{"compound": "TaPt", "space_group": "P4/nmm, tetragonal", "method": "EAM (force field)", "remark": "doubtful: it relaxed to a cell whose proportions differ from the given one's by over 8%", "unit cell volume [Å³]": 68.68, "number of atoms in the cell": 4}
{"compound": "CaAu2Si2", "space_group": "I4/mmm, tetragonal", "method": "PET-OMAD-S (machine-learned potential)", "unit cell volume (10 atoms) [Å³]": 184.8, "volume per atom [Å³]": 18.48}
{"compound": "La6Mg23Bi", "space_group": "Fm-3m, cubic", "method": "r2SCAN meta-GGA", "unit cell volume (Z = 4) [Å³]": 3196}
{"compound": "MnPdBi", "space_group": "F-43m, cubic", "method": "r2SCAN+rVV10", "unit cell volume (Z = 4) [Å³]": 254.4, "volume per atom [Å³]": 21.20}
{"compound": "CrMoN2", "space_group": "P4/mmm, tetragonal", "method": "DFT (PBEsol)", "unit cell volume [Å³]": 37.13, "number of formula units Z": 1, "volume per atom [Å³]": 9.281}
{"compound": "Ga2TeS", "space_group": "Pnnm, orthorhombic", "method": "optB86b-vdW", "unit cell volume [Å³]": 419.0, "number of atoms in the cell": 16}
{"compound": "TaNbN2", "space_group": "P-3m1, trigonal", "method": "WC", "unit cell volume [Å³]": 128.6, "number of formula units Z": 3, "volume per atom [Å³]": 10.72}
{"compound": "RbAuCl3", "space_group": "I4/mmm", "method": "r2SCAN+D3", "unit cell volume (Z = 4) [Å³]": 565.4, "volume per atom [Å³]": 28.27}